DFT results

According to r2SCAN meta-GGA, orthorhombic W$_{5}$V$_{5}$Si$_{6}$ in #38 has a C11 of 450 GPa, a C12 of 125 GPa, a C13 of 135 GPa, a C22 of 462 GPa, a C23 of 162 GPa and a C33 of 481 GPa.
At the r2SCAN meta-GGA level, cubic Cr$_{4}$InCuSe$_{8}$ in #216 shows an EFG V$_{zz}$ (Cu) of 0.00 ×10²¹ V/m², an EFG V$_{zz}$ (In) of 0.00 ×10²¹ V/m², an EFG V$_{zz}$ (Cr) of -1.09 ×10²¹ V/m², a quadrupole asymmetry parameter for chromium of 0.00, an absolute value of the nuclear quadrupole coupling constant of chromium of 3.96 MHz and a highest nuclear quadrupole resonance frequency of chromium of 1.98 MHz.
According to r2SCAN meta-GGA, cubic Ru$_{3}$ThC in #221 has a Fermi-level DOS including spin-orbit effects of 0.38 per eV per atom.
According to r2SCAN+rVV10, Sr6SeS5 in C2/m has a frequency of the highest phonon mode of 284 cm^-1, a maximum longitudinal phonon frequency at the Gamma point of 284 cm^-1, a mean phonon frequency of 156 cm^-1, a Θ$_{D}$ from the first moment of the phonon DOS of 298 K, a maximum phonon gap of 0 cm^-1 and a ZPE of 28.9 meV per atom.